Computed values

With DFT (r2SCAN), we obtain for In$_5$Rh$_6$Cr [Cmmm] a magnetic moment per atom of 0.0 μB/atom.